Calculated properties

r2SCAN gives Ta2Nb4W (P-1, triclinic) a density of states at the Fermi level with spin-orbit coupling of 1.15 per eV per atom and a cohesive energy including spin-orbit coupling of 6.87 eV/atom. r2SCAN gives MgAu2Zn3 (Immm) a density of states at the Fermi level with spin-orbit coupling of 0.28 per eV per atom. r2SCAN predicts that CaAuInGa (C2/m, monoclinic) has a density of states at the Fermi level with spin-orbit coupling of 0.28 per eV per atom. r2SCAN+rVV10 predicts that Ba2CaLaTe4 (P2/m, monoclinic) has a density of states at the Fermi level with spin-orbit coupling of 0.30 per eV per atom. r2SCAN gives LaAu2 (I41/amd) a density of states at the Fermi level with spin-orbit coupling of 0.48 per eV per atom. r2SCAN+rVV10 predicts that tin monosulfide (Amm2, orthorhombic) has a density of states at the Fermi level with spin-orbit coupling of 0.04 per eV per atom. r2SCAN gives Sc4HfRu5 (P4/mmm, tetragonal) a density of states at the Fermi level with spin-orbit coupling of 0.61 per eV per atom and a cohesive energy including spin-orbit coupling of 5.90 eV/atom. r2SCAN gives Mg3TaRh4 (Pmmm, orthorhombic) a density of states at the Fermi level with spin-orbit coupling of 0.33 per eV per atom and a cohesive energy including spin-orbit coupling of 4.84 eV/atom. r2SCAN gives SrAu4Te (F-43m, cubic) a density of states at the Fermi level with spin-orbit coupling of 0.00 per eV per atom. r2SCAN gives Ba2MgPt4Sb3 (P-4m2) a density of states at the Fermi level with spin-orbit coupling of 0.44 per eV per atom. r2SCAN gives RuRhPt (Imm2, orthorhombic) a density of states at the Fermi level with spin-orbit coupling of 1.05 per eV per atom and a cohesive energy including spin-orbit coupling of 5.51 eV/atom. r2SCAN predicts that Ni14PtAl (Amm2, orthorhombic) has a density of states at the Fermi level with spin-orbit coupling of 1.06 per eV per atom and a cohesive energy including spin-orbit coupling of 4.64 eV/atom. r2SCAN predicts that La6AuIn3 (Pnnm, orthorhombic) has a density of states at the Fermi level with spin-orbit coupling of 0.63 per eV per atom. r2SCAN+rVV10 predicts that α-gold monoselenide has a density of states at the Fermi level with spin-orbit coupling of 0.10 per eV per atom. r2SCAN gives HfCr5P3 (P21/m, monoclinic) a density of states at the Fermi level with spin-orbit coupling of 0.60 per eV per atom and a cohesive energy including spin-orbit coupling of 4.30 eV/atom. r2SCAN predicts that SrAu4Ga4 (P42/nmc, tetragonal) has a density of states at the Fermi level with spin-orbit coupling of 0.35 per eV per atom. r2SCAN gives Y10Au3As8O10 (I4, tetragonal) a density of states at the Fermi level with spin-orbit coupling of 0.05 per eV per atom. r2SCAN gives Au8Sb (I4/mmm, tetragonal) a density of states at the Fermi level with spin-orbit coupling of 0.30 per eV per atom. r2SCAN gives HfZrPd2Cu2Ga2 (P-4m2) a density of states at the Fermi level with spin-orbit coupling of 0.33 per eV per atom. r2SCAN gives LaCu4Au8 (I4/mmm, tetragonal) a density of states at the Fermi level with spin-orbit coupling of 0.30 per eV per atom. r2SCAN gives Ba4SrBi3O12 (C2/m, monoclinic) a density of states at the Fermi level with spin-orbit coupling of 0.06 per eV per atom. r2SCAN predicts that VMo4Ir5 (P4/mmm) has a density of states at the Fermi level with spin-orbit coupling of 0.61 per eV per atom. r2SCAN+rVV10 gives Ta2Se8I (I422) a density of states at the Fermi level with spin-orbit coupling of 0.08 per eV per atom. r2SCAN predicts that Cr2IrB2 (Pnnm, orthorhombic) has a density of states at the Fermi level with spin-orbit coupling of 0.41 per eV per atom and a cohesive energy including spin-orbit coupling of 5.50 eV/atom. r2SCAN+rVV10 gives Nb2WSe4S2 (R3m, rhombohedral) a density of states at the Fermi level with spin-orbit coupling of 0.08 per eV per atom. r2SCAN gives Ag2AuZn2 (C2/m, monoclinic) a density of states at the Fermi level with spin-orbit coupling of 0.24 per eV per atom. r2SCAN predicts that HfMn2Si2 (I4/mmm) has a density of states at the Fermi level with spin-orbit coupling of 0.37 per eV per atom and a cohesive energy including spin-orbit coupling of 4.91 eV/atom. r2SCAN gives LaIr2Sn4 (Pnma) a density of states at the Fermi level with spin-orbit coupling of 0.25 per eV per atom. r2SCAN+rVV10 gives Tl3CrU2S6 (C2/m, monoclinic) a density of states at the Fermi level with spin-orbit coupling of 0.26 per eV per atom. r2SCAN predicts that Fe4Rh3Pt2 (C2/m) has a density of states at the Fermi level with spin-orbit coupling of 0.59 per eV per atom and a cohesive energy including spin-orbit coupling of 5.14 eV/atom. r2SCAN predicts that SrAu2Zn3 (C2/m, monoclinic) has a density of states at the Fermi level with spin-orbit coupling of 0.31 per eV per atom. r2SCAN gives A15 Ta3Sb a density of states at the Fermi level with spin-orbit coupling of 0.25 per eV per atom.